| formula | symmetry | method | ρ [g/cm3] | decomposition energy ΔE_d (compound minus competing phases) [meV per atom] | DOS(E_F) [per eV per atom] |
|---|---|---|---|---|---|
| rhombohedral Ba15O14 | R-3m | optB86b-vdW | 5.92 | 10 | 0.13 |